DFT results

Crystal & Space group & System & Functional & Remark & Result \\
\hline
LaMg$_{2}$PtIn & I4mm, #107 & - & r2SCAN meta-GGA & - & real part of the dielectric function at 633 nm -7.9; absorptive part ε$_{2}$ of the complex permittivity for 633 nm light 14 \\
TlHgInCl$_{6}$ & P312, #149 & - & r2SCAN meta-GGA & - & E$_{f}$ -1.13 eV atom⁻¹ \\
NbBO$_{4}$(112) & I4$_{1}$/amd, #141 & outermost layer O, subsurface O and NbB & r2SCAN meta-GGA & - & calculated band gap energy at the crystal face 3.11 eV \\
PbMg$_{2}$Cl$_{6}$ & P-31m, #162 & - & r2SCAN+rVV10 & - & bulk modulus B$_{0}$ 41 GPa \\
Ti$_{5}$GaSn$_{2}$ & I4/mcm, #140 & - & r2SCAN meta-GGA & - & number of electrons in occupied 5s states per Sn atom 1.4; occupied Sn 5s band center relative to the Fermi level -8.09 eV; number of electrons in occupied 5p states per Sn atom 3.2; occupied Sn 5p band center relative to the Fermi level -2.87 eV \\
zinc-blende GaAs & F-43m & Na on Ga's site & r2SCAN with HSE06 band edges & further charges may be stable & ZPL (h⁺ capture at q = -2) 0.68 eV; relaxation energy E$_{rel}$ (hole capture, initial charge -2) 0.23 eV; ⟨ħω⟩ (h⁺ capture, initial q = -2) 15 meV; S (Huang–Rhys, lower bound) for h⁺ capture at q = -2 15.6; emission maximum assuming radiative hole capture by a center of charge -2 0.45 eV \\
CuAlTe2 & R3m & - & MACE-MPA-0 (machine-learned potential) & without LO-TO splitting & highest optical phonon frequency at Γ 324 cm⁻¹ \\
layered LiTiO2 & R-3m & - & r2SCAN meta-GGA & - & bulk modulus B$_{0}$ 131 GPa \\
anti-bixbyite Mg$_{3}$N$_{2}$ & - & vanadium substitutional on Mg & r2SCAN with HSE06 band edges & further charges may be stable & ZPL (h⁺ capture at q = +2) 1.41 eV; relaxation energy E$_{rel}$ (hole capture, initial charge +2) 0.78 eV; ⟨ħω⟩ (h⁺ capture, initial q = +2) 70 meV; S (Huang–Rhys, lower bound) for h⁺ capture at q = +2 11.1; emission maximum assuming radiative hole capture by a center of charge +2 0.63 eV \\
Ga$_{2}$GeO$_{5}$ & Pnnm, #58 & - & r2SCAN shifted to the HSE06 gap & - & long-wavelength refractive index 1.75; optical dielectric constant 3.07; index of refraction at 589 nm 1.77; static electronic birefringence 0.013; birefringence at 589 nm 0.015; Abbe number 47 \\
Hf$_{6}$C$_{2}$N$_{3}$ & P-31m, #162 & - & r2SCAN meta-GGA & - & worst-axis resistivity scaling figure of merit ρ$_{0}$ × λ 29.1 ×10⁻¹⁶ Ω m² \\
CaGe2O5 & Pbam & F on O's site, site 4f at 0 0.5 0.29, in the growth that favours it most & r2SCAN with HSE06 band edges & further charges may be stable & energy of formation for net charge +1 with the electron chemical potential at the VBM -2.53 eV; energy of formation for net charge -1 with the electron chemical potential at the VBM 7.24 eV \\
CaAu$_{8}$Zn$_{4}$ & I4/mmm, #139 & - & r2SCAN meta-GGA & - & modulus of rigidity (G) 22.9 GPa; elastic modulus (E) 64.3 GPa; Poisson coefficient 0.41; density ρ 13.7 g/cm³; bulk modulus under hydrostatic loading 112 GPa; elastic anisotropy (universal index) 1.3 \\
CaB$_{2}$O$_{4}$ & I4/m, #87 & - & DFT (PBEsol) & - & electron effective mass m* 1.31 m₀ \\
MgInAlO$_{4}$ & P4$_{1}$22, #91 & at T = 600 K & r2SCAN meta-GGA & - & lattice thermal conductivity κ$_{L}$ of an individual 100 nm crystallite along the a axis 5.6 W/(m·K); b-axis lattice thermal conductivity of a single 100 nm grain 5.6 W/(m·K); κ$_{L}$ along c in a single 100 nm grain 6.0 W/(m·K) \\
Sm2ThS5 & Pnma & - & r2SCAN meta-GGA & - & Bader volume averaged over Sm sites 17.8 Å^3; Bader volume averaged over Th sites 19.6 Å^3; Bader volume averaged over S sites 25.9 Å^3 \\
AuCuAl & P3m1, #156 & - & HSEsol & - & electronic density of states near the Fermi level (within about 0.2 eV) 0.188 states/eV per atom; average Fermi velocity 12.45 10⁵ m/s \\
LaScPd$_{5}$Si$_{2}$ & P4/mmm, #123 & - & r2SCAN meta-GGA & - & avg. Bader charge (La) 1.47 e; avg. Bader charge (Sc) 1.71 e; avg. Bader charge (Pd) -0.74 e; avg. Bader charge (Si) 0.26 e \\
Au$_{3}$Ge$_{2}$Bi$_{2}$ & C2/m, #12 & - & r2SCAN+rVV10 & metallic, and in good metals electrons carry most of the heat & B/G 5.84; speed of sound (longitudinal) 2.64 km s⁻¹; transverse speed of sound 0.99 km s⁻¹; v$_{m}$ 1.12 km s⁻¹; T$_{Debye}$ 115 K; κ$_{min}$ 0.31 W/(m·K) \\
ReRh$_{2}$ & Cmcm, #63 & - & r2SCAN+rVV10 & - & calculated band gap 0.00 eV \\
VCu5 & Cmmm & - & DFT (PBEsol) & not the ground state & lowest ω$_{opt}$(Γ) (< 0 if imaginary) 154.8 cm⁻¹ \\
Pb3ZrTi2O9 & Pmm2 & Mn on Zr's site & r2SCAN with HSE06 band edges & further charges may be stable & unpaired electron count at charge +1 2; unpaired electron count at charge 0 3; unpaired electron count at charge -1 4; unpaired electron count at charge -2 5 \\
Ti$_{6}$ZnAl$_{2}$ & C2/m, #12 & - & r2SCAN meta-GGA & - & size of the Al NMR quadrupolar coupling C$_{Q}$ 3.56 MHz; max. NQR freq. (Al) 1.01 MHz \\
pyrochlore Eu$_{2}$Pt$_{2}$O$_{7}$(211) & - & - & r2SCAN meta-GGA & - & γ$_{surf}$ 1.79 J/m² \\
amorphous Ge25Te46Se29 & - & - & r2SCAN with HSE06's shift & a learned potential made the glass; this method failed a lab check: Tauc gap, between like materials & calculated Tauc gap 0.718 eV \\
CaMg4Si3 & P4/mmm & - & r2SCAN meta-GGA & - & size of the Mg NMR quadrupolar coupling C$_{Q}$ 0.625 MHz; max. NQR freq. (Mg) 0.176 MHz \\
HgNi$_{2}$S$_{3}$ & P-3m1, #164 & - & r2SCAN meta-GGA & - & real part of the dielectric function at 633 nm 4.6; absorptive part ε$_{2}$ of the complex permittivity for 633 nm light 18 \\
PtC$_{2}$O$_{4}$ & P2$_{1}$/c, #14 & - & CAM-B3LYP & - & onset of the high-absorption region (α ≥ 10/μm) 6.163 eV; reflectivity at 589 nm 8.015 %; index of refraction at 589 nm 1.790; 589 nm extinction coefficient 0.000; index of refraction at 193 nm 2.522; 193 nm extinction coefficient 0.815 \\
NiCr$_{3}$S$_{6}$ & R-3, #148 & - & r2SCAN meta-GGA & - & magnetic moment on the nickel atom -1.23 μ_B; magnetic moment on the sulfur atom -0.15 μ_B \\
Sc$_{7}$Cu$_{2}$Te$_{2}$ & Imm2, #44 & - & r2SCAN meta-GGA & - & number of electrons in occupied 3d states per Sc atom 1.9; occupied Sc 3d band center relative to the Fermi level -1.46 eV; number of electrons in occupied 3d states per Cu atom 9.6; occupied Cu 3d band center relative to the Fermi level -3.48 eV; number of electrons in occupied 5s states per Te atom 1.7; occupied Te 5s band center relative to the Fermi level -12.63 eV \\
Sc8Sb & I4/mmm & - & r2SCAN meta-GGA & - & worst-axis resistivity scaling figure of merit ρ$_{0}$ × λ 29.2 ×10⁻¹⁶ Ω m² \\
Ba$_{4}$P$_{2}$O & Cmce, #64 & - & r2SCAN+rVV10 and r2SCAN & - & centre of the most intense infrared absorption band 150 cm⁻¹; infrared intensity I$_{IR}$ of the strongest IR-active phonon 1041 km/mol; ΣI_IR 4693 km/mol; maximum polar-mode LO frequency ω$_{LO}$ 397 cm⁻¹ \\